Calculated properties

## Sc-Zr-In compound ScZrIn2 [P4/mmm]
r2SCAN results
remark: the magnetic order is undecided
net spin moment: 0.14 μB/atom

## Ca3Si4 [P-3m1]
r2SCAN results
net spin moment: 0.00 μB/atom

## Li3AgC4 [C2/m]
r2SCAN results
net spin moment: 0.00 μB/atom

## K2GeO3 [Cmc2_1]
r2SCAN results
net spin moment: 0.00 μB/atom

## SrPb2F6 (strontium lead fluoride) [Immm]
HSE06 results
net spin moment: 0.00 μB/atom

## Sr9Ag2As2S7 [R-3m]
PBE results
net spin moment: 0.00 μB/atom

## SrMnO2 [P63mc]
r2SCAN+U results
net spin moment: 0.00 μB/atom

## LaYAc2Sb2 (lanthanum yttrium actinium antimonide) [P-4m2]
PBEsol results
net spin moment: 0.00 μB/atom